Simulation summary

When a C vacancy defect in Mg2C3 (C2/m, No. 12) (at (0, 0, 0), Wyckoff 2a) is calculated with r2SCAN with HSE06 band edges (remark: further charges may be stable), the unpaired electrons (charge +2) is 0.00, the unpaired electrons (charge +1) is 1, the unpaired electrons (charge 0) is 0.00, the unpaired electrons (charge -1) is 1 and the unpaired electrons (charge -2) is 0.00.

We ran DFT-r2SCAN on CaLaAl2O5F (Pmma, No. 51) and found that its density is 5.21 g/cm³, its energy above competing phases is 59 meV/atom and its cohesive energy is 6.38 eV/atom.

When Cu2CdGeTe2Se2 (Fmm2, No. 42) is calculated with r2SCAN+rVV10, the volume is 25.4 Å³ per atom.

When Ti4CoPd (Cmmm) is calculated with PET-OMat-S (machine-learned potential) (remark: without LO-TO splitting), the highest zone-center phonon frequency is 308 cm⁻¹.

When Y3GaSi (Cmmm, No. 65) is calculated with DFT-r2SCAN, the elastic constant (C11) is 146 GPa, the elastic constant (C12) is 35.5 GPa, the elastic constant (C13) is 42.6 GPa, the elastic constant (C22) is 143 GPa, the elastic constant (C23) is 48.6 GPa and the elastic constant (C33) is 108 GPa.

We ran DFT-HSE06 on RbYS2 (P6_3/mmc, No. 194) and found that its lattice constant a is 4.060 Å, its lattice constant c is 15.31 Å, its density is 3.624 g/cm³, its mean distance to the nearest neighbour is 2.906 Å, its shortest distance from S to its first shell of neighbours is 2.766 Å and its longest distance from S to its first shell of neighbours is 2.766 Å.

We ran r2SCAN+U on Rb2KVF6 (C2/m) and found that its magnetisation is 0.13 T.

We ran DFT-r2SCAN on Nd2Ta2O7Cl2 (C2/m, No. 12) (remark: without LO-TO splitting) and found that its highest zone-center phonon frequency is 856 cm⁻¹.

When HfSe3 (P2_1/m, No. 11) is calculated with HSE06+D3, the bulk modulus in HSE06 is 47 GPa, the shear modulus in HSE06 is 31 GPa and the Young's modulus in HSE06 is 77 GPa.

We ran DFT-r2SCAN on Mg3Pd4In4 (Immm) and found that its states at the Fermi level is 0.36 per eV per atom.

We ran DFT-r2SCAN on NaOsO3 (Pnma) and found that its mean phonon frequency (Na) is 204 cm-1, its mean phonon frequency (Os) is 194 cm-1 and its mean phonon frequency (O) is 439 cm-1.

When Zr6B2CS3 (C2/m, No. 12) is calculated with DFT-r2SCAN, the plasma frequency is 4.12 eV, the rms Fermi velocity is 5.58 ×10⁵ m/s, the resistivity times mean free path is 17.1 ×10⁻¹⁶ Ω m², the lowest plasma frequency is 2.41 eV, the highest plasma frequency is 4.84 eV and the resistivity times mean free path along best axis is 12.6 ×10⁻¹⁶ Ω m².